HSE06 run on triclinic In3AsSe6 (space group No. 2), In vacancy, Wyckoff site 2i, x = 0.24, y = 0.68, z = 0.28 finished: transition level above valence band (-1/-3) = 1.18 eV, transition level below conduction band (-1/-3) = 0.24 eV
DD-RSH-CAM run on monoclinic Ge2SiAs3 (space group No. 12), S at the As position, Wyckoff site 4i, x = 0.34, y = 0, z = 0.33 finished: transition level above valence band (+1/0) = 1.07 eV, transition level below conduction band (+1/0) = 0.04 eV
r2SCAN with HSE06 band edges run on cubic K2AgSb3O9 (space group No. 201), W at the Sb position (remark: further charges may be stable) finished: transition level above valence band (+1/0) = 2.28 eV, transition level below conduction band (+1/0) = 0.64 eV
r2SCAN with HSE06 band edges run on cubic trisodium trithioarsenite (space group No. 198), As on the S site finished: transition level above valence band (+3/+2) = 0.05 eV, transition level below conduction band (+3/+2) = 3.38 eV, transition level above valence band (+2/+1) = 0.46 eV, transition level below conduction band (+2/+1) = 2.98 eV, transition level above valence band (+1/0) = 1.32 eV, transition level below conduction band (+1/0) = 2.12 eV